r2SCAN+rVV10 predicts that tetragonal Li3FeSe2I2 (space group P-4m2, tetragonal) has a volume of the unit cell (8 atoms) of 211.4 Å³.